Simulation summary

When the (010) surface of NiSn2 (space group Pnma) (8.0 Å film) is calculated with DFT (PBEsol), the E$_{vac}$ − E$_{F}$ is 4.44 eV.

We ran DFT (r2SCAN) on orthorhombic Sc$_{2}$Si$_{3}$ (010) (space group Fdd2) and found that its E$_{vac}$ − E$_{F}$ is 3.62 eV.